First-principles data

Formula; Symmetry; Method; Result
La3Ni2; R-3c; r²SCAN; "energy above hull 47 meV/atom; cohesive energy 4.40 eV/atom; states at Fermi level 0.69 per eV per atom; unenhanced Sommerfeld coefficient 8.15 mJ/(mol K²); density 6.53 g/cm³"
Ba2ZnGa3Sn4; P-4m2; r²SCAN; "energy above hull 29 meV/atom; cohesive energy 3.15 eV/atom; states at Fermi level 0.23 per eV per atom; unenhanced Sommerfeld coefficient 5.3 mJ/(mol K²); density 6.32 g/cm³; formation energy with spin-orbit coupling -0.436 eV/atom"